First-principles data

Within r2SCAN+rVV10, Cs2Pt2Bi2I [I4/mmm] is found to have a unit cell volume (Z = 2) of 502.3 Å³. Within r2SCAN+rVV10, MgV2O2F8 [C2/m, monoclinic] is found to have a cell volume V of 358.2 Å³ and a number of atoms in the cell of 26. the gold tantalum selenide Au2TaSe [R-3m, rhombohedral] was studied in HISS, where its cell volume V (hexagonal axes, 12 atoms) equals 240.8 Å³ and its volume per atom equals 20.07 Å³. Mg2NaAlSe4 [I-42m] was studied in PBE0, where its volume of the conventional unit cell (Z = 2) equals 422.2 Å³. CaRh2O4 [Pnma] was studied in r2SCAN+rVV10, where its conventional cell volume (Z = 4) equals 300.2 Å³. Within PBEsol, intermetallic LaYMnRh2 [Pmmm, orthorhombic] is found to have a cell volume (Z = 2) of 202.0 Å³ and a volume per atom of 20.20 Å³. the iron gallium oxide Fe2GaO4 [Imma, orthorhombic] was studied in PBEsol, where its unit cell volume (Z = 4) equals 287.6 Å³. SrGe3S4 [Pm, monoclinic] was studied in r2SCAN+rVV10, where its unit-cell volume (Z = 1) equals 175.0 Å³ and its volume per atom equals 21.88 Å³. Within Stillinger-Weber (force field), the cadmium zinc selenide Cd2ZnSe3 [I-4m2, tetragonal] is found to have a unit-cell volume (Z = 2) of 311.2 Å³ and a volume per atom of 25.94 Å³. Within r2SCAN+U, Li4FeW2SbO12 [P1, triclinic] is found to have a unit cell volume of 201.8 Å³ and a number of formula units Z of 1. CdBe2Te3 [Cmc21] was studied in r2SCAN+rVV10, where its conventional cell volume equals 619.4 Å³, its number of formula units Z equals 4 and its volume per atom equals 25.81 Å³. Within rev-vdW-DF2, Pb2SBr2 [Cmcm] is found to have a volume of the conventional unit cell of 625.3 Å³, a number of atoms in the cell of 20 and a volume per atom of 31.26 Å³. LiNO3 [R32] was studied in HSE06, where its unit-cell volume (hexagonal axes, Z = 3) equals 153.8 Å³ and its volume per atom equals 10.25 Å³. Cd4S3Te [Cm, monoclinic] was studied in HSE06, where its unit-cell volume (16 atoms) equals 444.0 Å³. Within r²SCAN, intermetallic CaMg2Bi2 [P-3m1, trigonal] is found to have a conventional cell volume (5 atoms) of 150.2 Å³. ZrHfN2 [P-6m2] was studied in PET-OMat-S (machine-learned potential), where its volume of the unit cell (4 atoms) equals 47.75 Å³. Within PET-OMAD-S+D3(BJ) (machine-learned potential), Al2TeSe [R3m, rhombohedral] is found to have a cell volume (hexagonal axes) of 622.8 Å³, a number of formula units Z of 6 and a volume per atom of 25.95 Å³. intermetallic Nb5Ru [Cmmm, orthorhombic] was studied in SevenNet-l3i5 (machine-learned potential), where its volume of the unit cell equals 212.6 Å³ and its number of atoms in the cell equals 12. 33R-SiC [R3m, rhombohedral] was studied in PET-MAD-S 1.6+D3(BJ) (machine-learned potential), where its unit cell volume (hexagonal axes) equals 676.1 Å³ and its number of atoms in the cell equals 66. Within r²SCAN, intermetallic SrAlSn [P-6m2, hexagonal] is found to have a unit cell volume of 262.7 Å³ and a number of atoms in the cell of 9. Within r²SCAN, LiAu3Bi2 [R-3m] is found to have a cell volume V (hexagonal axes, Z = 3) of 379.4 Å³. the chromium sulfide Cr3S2 [I4/mmm, tetragonal] was studied in rVV10, where its unit cell volume equals 141.6 Å³ and its number of formula units Z equals 2. Within r²SCAN, intermetallic PdPt2Cu5 [I4/mmm, tetragonal] is found to have a conventional cell volume of 207.0 Å³ and a number of formula units Z of 2. ThCH [P-3m1, trigonal] was studied in r2SCAN+rVV10, where its conventional cell volume equals 90.12 Å³ and its number of atoms in the cell equals 6. Within r2SCAN+rVV10, the lutetium aluminum oxide LuAlO3 [P63/mmc, hexagonal] is found to have a unit cell volume (Z = 2) of 112.1 Å³ and a volume per atom of 11.21 Å³. intermetallic TaIr4Al5 [P4/mmm, tetragonal] was studied in HSE06, where its conventional cell volume equals 139.4 Å³ and its number of formula units Z equals 1. Within SCAN, GeSi4C5 [P3m1, trigonal] is found to have a unit cell volume of 106.2 Å³ and a number of formula units Z of 1. the lutetium indium selenide Lu4In2Se7 [Cmmm, orthorhombic] was studied in r2SCAN+rVV10, where its conventional cell volume (26 atoms) equals 724.9 Å³ and its volume per atom equals 27.88 Å³. Within r²SCAN, the lanthanum potassium oxide LaKO2 [P63/mmc, hexagonal] is found to have a cell volume (8 atoms) of 177.5 Å³ and a volume per atom of 22.19 Å³. intermetallic Sc6Zn2AlIn3 [I4mm, tetragonal] was studied in r²SCAN, where its volume of the conventional unit cell (24 atoms) equals 492.0 Å³. the lithium copper iodide Li2CuI3 [Imm2, orthorhombic] was studied in r2SCAN+rVV10, where its unit-cell volume equals 360.1 Å³ and its number of formula units Z equals 2. Cd3In2GaP3Se3 [Cm, monoclinic] was studied in MACE-MPA-0+D3(BJ) (machine-learned potential), where its unit cell volume equals 620.4 Å³ and its number of formula units Z equals 2.